Calculated properties

Cs3MnF6 (space group I4/mmm, tetragonal) was studied in r2SCAN+U, where its main component Vzz of the EFG tensor at Mn equals -8.85 ×10²¹ V/m², its electric field gradient asymmetry η at the manganese nucleus equals 0.00, its magnitude of the Mn quadrupole coupling constant equals 70.6 MHz and its highest Mn NQR frequency equals 21.2 MHz.